{"compound": "V5Mo4Ru", "space_group": "P4/mmm", "method": "r²SCAN", "Im ε_inter at ħω = 0.5 eV": 87, "Im ε_inter at ħω = 0.75 eV": 51, "Im ε_inter at ħω = 1 eV": 48, "Im ε_inter at ħω = 1.25 eV": 40, "Im ε_inter at ħω = 1.5 eV": 35, "Im ε_inter at ħω = 2 eV": 29}
{"compound": "MgZrCdTl", "space_group": "Pmmm", "method": "r²SCAN", "Im ε_inter at ħω = 3 eV": 16, "Im ε_inter at ħω = 5 eV": 11}
{"compound": "Zr3Cu2", "space_group": "P4/mmm", "method": "r²SCAN", "Im ε_inter at ħω = 0.5 eV": 87, "Im ε_inter at ħω = 0.75 eV": 65, "Im ε_inter at ħω = 1 eV": 38, "Im ε_inter at ħω = 1.25 eV": 31, "Im ε_inter at ħω = 1.5 eV": 25, "Im ε_inter at ħω = 2 eV": 17}
{"compound": "YAg7Ga5 intermetallic", "space_group": "Imm2", "method": "r²SCAN", "Im ε_inter at ħω = 0.5 eV": 97, "Im ε_inter at ħω = 0.75 eV": 76, "Im ε_inter at ħω = 1 eV": 71, "Im ε_inter at ħω = 1.25 eV": 46, "Im ε_inter at ħω = 1.5 eV": 38, "Im ε_inter at ħω = 2 eV": 22}
{"compound": "Ca4La2Sb3O2", "space_group": "I4/mmm", "method": "r²SCAN+rVV10", "Im ε_inter at ħω = 3 eV": 5.6, "Im ε_inter at ħω = 5 eV": 9.2}
{"compound": "yttrium copper silicide Y3Cu4Si4", "space_group": "Immm", "method": "r²SCAN", "Im ε_inter at ħω = 3 eV": 10, "Im ε_inter at ħω = 5 eV": 9.9}
{"compound": "thorium protactinium selenide Th3PaSe4", "space_group": "I4/mmm", "method": "r²SCAN+rVV10", "Im ε_inter at ħω = 3 eV": 8.6, "Im ε_inter at ħω = 5 eV": 6.6}
{"compound": "TaNbVMo intermetallic", "space_group": "Imm2", "method": "r²SCAN", "Im ε_inter at ħω = 3 eV": 21, "Im ε_inter at ħω = 5 eV": 16}
{"compound": "VRh2Ir8", "space_group": "C2/m", "method": "r²SCAN", "Im ε_inter at ħω = 3 eV": 21, "Im ε_inter at ħω = 5 eV": 7.0}
{"compound": "AgAl2 intermetallic", "space_group": "P3m1", "method": "r²SCAN", "Im ε_inter at ħω = 3 eV": 12, "Im ε_inter at ħω = 5 eV": 2.8}
{"compound": "LaCu3 intermetallic", "space_group": "Pnma", "method": "r²SCAN", "Im ε_inter at ħω = 3 eV": 12, "Im ε_inter at ħω = 5 eV": 6.5}
{"compound": "YScMgAg", "space_group": "F-43m", "method": "r²SCAN", "Im ε_inter at ħω = 0.5 eV": 43, "Im ε_inter at ħω = 0.75 eV": 26, "Im ε_inter at ħω = 1 eV": 18, "Im ε_inter at ħω = 1.25 eV": 18, "Im ε_inter at ħω = 1.5 eV": 15, "Im ε_inter at ħω = 2 eV": 8.7}